First-principles data

1. Sr3Cr2O8 (P1): r²SCAN+U DOS effective mass m_d* of the conduction band 7.4 mₑ, 300 K effective density of conduction-band states N_C 5.1e+20 per cm³, energy difference from the first conduction band to the next with the same spin 0.01 eV, absolute energy difference between the majority- and minority-spin conduction band edges 0.89 eV, effective hole mass 5.2 mₑ, m_dh* 4.1 mₑ
2. HfTaC (I-4m2), no spin: r²SCAN cell volume per atom 14.9 Å³ per atom
3. Ca3Ti5O12 (C2/c): r²SCAN+U C44 71.5 GPa, C55 53.9 GPa, C66 52.0 GPa, C15 -3.5 GPa, C25 -1.1 GPa, C35 1.2 GPa
4. LiAgGa2S4 (I-42m): GGA-PBEsol (remark: without LO-TO splitting) maximum zone-center phonon frequency (no LO-TO splitting) 406 cm-1